DFT results

Crystal, Space group, Case, Method, Remark, Result
La3AsS6, Cmc2_1, -, hybrid DFT (HSE06), -, calculated least direct gap 2.79 eV; calculated band gap with spin-orbit coupling 2.62 eV
K2LiVO4, C2/m, -, DD-r²SCANH, -, calculated band gap 7.75 eV
KRh(SeO4)2, R-3, -, DFT (r2SCAN), -, "electrons per atom (filled shells, O 2p) 4.8; band centre from the valence band top (filled shells, O 2p) -3.72 eV"
Rh3In2S2 shandite, -, "(10-11)-oriented surface, outermost layer half a plane of RhIn, subsurface S", DFT (r2SCAN), -, surface energy 1.12 J/m²
Hf3Co8Ni, R3m, -, DFT (r2SCAN), -, nearest neighbours (Co–Co) 2.37 Å; nearest neighbours (Hf–Co) 2.68 Å; nearest neighbours (Co–Ni) 2.71 Å
Li2Mn3CrO8, C2/m, -, r²SCAN+U, -, Curie temperature 58 K; mean field temperature 140 K; Curie Weiss temperature 36 K; magnon bandwidth 39 meV; spin wave stiffness 20 meV Å²; exchange stiffness 0.39 pJ/m
PbBi2Nb2O9, I4/mmm, -, DFT (r2SCAN), -, "electrons per atom (filled shells, Bi 6p) 1.3; band centre from the valence band top (filled shells, Bi 6p) -4.23 eV; electrons per atom (filled shells, Nb 4d) 2.5; band centre from the valence band top (filled shells, Nb 4d) -4.33 eV; electrons per atom (filled shells, O 2p) 4.9; band centre from the valence band top (filled shells, O 2p) -2.93 eV"
LaPtO3, Pbcm, -, DFT (r2SCAN), -, field gradient Vzz (La) 7.48 ×10²¹ V/m²; field gradient's asymmetry (La) 0.72; quadrupole coupling size (La) 37.3 MHz; highest NQR line (La) 7.55 MHz
TaMoRu3Pt3, P-6m2, "Ni substituting for Ru, 1 in 9", DFT (r2SCAN), -, density of states within about 0.4 eV of the Fermi level 0.603 states/eV per atom
ErZn12, I4/mmm, -, DFT (r2SCAN), -, colour CIELAB (L*) 85; colour CIELAB (a*) -2; colour CIELAB (b*) -5; colour CIELAB (C*) 5
LaZr7Si8, Cm, -, PET-OMAD-S (machine-learned potential), -, volume 18.1 Å³ per atom
amorphous C58H32B10 at 2.536 g/cm³, -, -, r²SCAN+rVV10, a learned potential made the glass; the glass is under strong stress, harmonic heat capacity (500 K) 1.52 J/(g K); harmonic heat capacity (600 K) 1.77 J/(g K)